## CsGdMgSe3 (No. 63), 155Gd Mössbauer spectrum
r2SCAN+rVV10 results
Gd Mössbauer isomer shift with respect to a source in SmPd3: 0.51 mm/s
gadolinium nuclear quadrupole coupling e²Qq: 3.48 mm/s
principal EFG component V_zz at the Gd site: 7.90 ×10²¹ V/m²
asymmetry parameter η of the Gd EFG tensor: 0.48

## Gd3Al5O12 (Ia-3d), 155Gd Mössbauer spectrum
r2SCAN meta-GGA results
Gd Mössbauer isomer shift with respect to a source in SmPd3: 0.53 mm/s
gadolinium nuclear quadrupole coupling e²Qq: -6.97 mm/s
principal EFG component V_zz at the Gd site: -15.8 ×10²¹ V/m²
asymmetry parameter η of the Gd EFG tensor: 0.28